crystal & space group & method & wavenumber of the lowest-lying optical phonon at the Brillouin zone centre (negative if imaginary) [cm⁻¹] \\
\hline
HfNi5 & Cmmm & SevenNet-0 (machine-learned potential) & 113.0 \\
Ga5PAsSb3 & R3m & PET-OMat-S (machine-learned potential) & 34.23 \\
Cd3Mg2S4Se & R3m & PET-OMAD-S (machine-learned potential) & 26.00 \\
Ag2AuSn & P4/mmm & PET-OMat-S (machine-learned potential) & 57.64 \\